Computed values

Compound, Functional, Magnetisation [T], Lead of parallel spins over the best other order [meV per magnetic atom]
wolframite nickel(II) tungstate, r²SCAN, 0.00, -9